Simulation summary

Q: What does Boltzmann equation in r2SCAN give for AlSiCN (space group P3m1)?
A: The wave-like tunneling fraction of the lattice thermal conductivity at 300 K from the Boltzmann transport equation with r2SCAN is 0.02 %, the ratio of maximum to minimum directional lattice thermal conductivity at 300 K from the Boltzmann transport equation with the r2SCAN functional is 1.44, the r2SCAN BTE phonon thermal conductivity κph in the direction of poorest heat conduction at 300 K is 231.84 W/mK, the mean phonon Γ/ω (r2SCAN, 300 K) is 0.2 % and the orientationally averaged κ_lat at 300 K from r2SCAN is 300.16 W/mK.

Q: What does r2SCAN with HSE06 band edges give for the Al(Si) defect in 15R-SiC (3a position (0, 0, 0.53), optimal growth conditions for forming this defect) (remark: further charges may be stable)?
A: The formation energy with the Fermi level at midgap is 0.73 eV.

Q: What does r2SCAN+U+rVV10 give for RbTlVCl4 (space group I4mm)?
A: The cell volume per atom is 27.5 Å^3/atom.

Task: estimate the r2SCAN result for La6InSn (space group P4/mmm).
Answer: optical absorption per unit volume of a small spherical particle in water between 400 and 700 nm 18 μm²/μm³ and optical absorption per unit volume of a small spherical particle in water between 700 and 1350 nm 3.9 μm²/μm³

Task: estimate the HSE12s result for AlMo3Nb2 (space group R-3m).
Answer: DOS within ~0.2 eV of EF 0.349 states/eV per atom

Task: estimate the r2SCAN+U result for Na4NiP2O7F2 (space group Imma).
Answer: bulk-to-shear modulus ratio 1.83, longitudinal wave speed cL 5.83 km s⁻¹, transverse sound velocity 3.28 km s⁻¹, average elastic wave velocity vm 3.65 km s⁻¹, θ_Debye 465 K and minimum lattice thermal conductivity κ_min 1.3 W/mK

Task: estimate the r2SCAN result for Sr2Au4Zn3In (space group P-4m2).
Answer: electric field gradient Vzz at Sr 1.47 ×10²¹ V/m², EFG asymmetry parameter η at the Sr site 0.12, size of the Sr NMR quadrupolar coupling CQ 10.8 MHz, maximum strontium nuclear quadrupole resonance (NQR) frequency 1.80 MHz, electric field gradient Vzz at In -3.67 ×10²¹ V/m² and EFG asymmetry parameter η at the In site 0.00

Q: What does r2SCAN+rVV10 give for Sb4S3 (space group R-3m)?
A: The real part of the dielectric function at 633 nm is 25 and the imaginary part of the dielectric function at 633 nm is 18.

Task: estimate the PBEsol result for UGeTe (space group I4/mmm).
Answer: DOS within ~0.2 eV of EF 2.214 states/eV per atom, spin polarization near the Fermi level 78.39 % and largest local spin magnetic moment μ_spin 1.709 μ_B
Measurements on UGeTe (I4/mmm) find an ordered moment of 1.5 μB (UGeTe type, for U).

Task: estimate the r2SCAN result for LiAlMo2O8 (space group P-1).
Answer: size of the Al NMR quadrupolar coupling CQ 2.99 MHz and maximum aluminum nuclear quadrupole resonance (NQR) frequency 0.796 MHz

Task: estimate the r2SCAN result for TaHf3C2As2 (space group P3m1).
Answer: position of the reflectivity dip 460 nm and R at the reflectance dip 38 %

Q: What does r2SCAN+U give for K2FeO4 (space group Pnma)?
A: The bulk-to-shear modulus ratio is 2.04, the longitudinal wave speed cL is 4.24 km s⁻¹, the transverse sound velocity is 2.31 km s⁻¹, the average elastic wave velocity vm is 2.58 km s⁻¹, the θ_Debye is 303 K and the minimum lattice thermal conductivity κ_min is 0.77 W/mK.

Task: estimate the r2SCAN result for the (10-14) face of Au3Mg2Y (space group P-3m1).
Answer: vacuum work function 3.67 eV

Q: What does r2SCAN+U shifted to the HSE06 gap give for Ga13Fe11O32 (space group P-1)?
A: The theoretical optical absorption onset relative to Eg is 0.07 eV, the photon energy hν at the 10 per micron onset of direct absorption is 1.31 eV, the direct absorption coefficient at 589 nm is 0.40 per μm and the photovoltaic efficiency limit of a 0.5 μm film from direct optical transitions is 25.1 %.

Q: What does r2SCAN+U+rVV10 give for TlRhVCl6 (space group P312)?
A: The hole effective density of states (Nv) at 300 K is 2.6e+20 cm^-3, the ΔE to next VB (same spin) is 0.01 eV and the energy distance to the opposite-spin VBM is 1.13 eV.

Q: What does r2SCAN give for Na2CeO3 (space group C2/c)?
A: The heat of formation is -2.67 eV per atom.